First-principles data

Compound; Space group; Case; Theory; Remark; Valence band maximum below the vacuum level [eV]
GaTeSiAs; -; sheet, parallel bilayer, Te-on-Si stacking; HSE12; doubtful; 6.0
FeCs5O4; P21/c, No. 14; (010) face, Cs-terminated, with Cs and Cs beneath, from the bulk band edges; HSE06 hybrid DFT; The ionisation energy lies outside the usual range, so it may be wrong; 2.2